DFT results

Formula; Symmetry; Theory; Remark; Result
Ge3As2Te6; R3m; HSE06 + spin-orbit coupling; -; "intrinsic electron or hole concentration at 300 K 5e+19 cm^-3; intrinsic electron or hole concentration at 600 K 9.4e+19 cm^-3; intrinsic electron or hole concentration at 900 K 1.6e+20 cm^-3"
Ba2GaSnP; P21/m; HSE06 + spin-orbit coupling; -; "intrinsic electron or hole concentration at 300 K 1.4e+17 cm^-3; intrinsic electron or hole concentration at 600 K 4.7e+18 cm^-3; intrinsic electron or hole concentration at 900 K 2e+19 cm^-3"
SrSnS2; Cm; HSE06 + spin-orbit coupling; -; "intrinsic electron or hole concentration at 600 K 6.8e+15 cm^-3; intrinsic electron or hole concentration at 900 K 1.8e+17 cm^-3"
Hg2ZnS3; P3m1; r2SCAN + spin-orbit coupling; The undoped crystal's own electrons and holes change the coefficient by 10 μV/K or more up to 10¹⁹ per cm³ at 600 K and up to 10¹⁹ at 900 K, and the second set's often at heavier doping and lower temperature too. Those values, of which some even have their sign reversed, hang on the gap, and on giving electrons and holes the same relaxation time. r2SCAN usually makes a gap too narrow. HSE06 gives these bands a gap of 0.97 eV; "intrinsic electron or hole concentration at 300 K 4.6e+15 cm^-3; intrinsic electron or hole concentration at 600 K 4.6e+17 cm^-3; intrinsic electron or hole concentration at 900 K 2.8e+18 cm^-3"